Within DFT-PBE, ordered Si1.5Ge1.5N4 in Pm is found to have a unit cell volume (14 atoms) of 162.6 Å³.

Within MS2, Si is found to have a unit cell volume of 160.7 Å³ and a number of atoms in the cell of 8.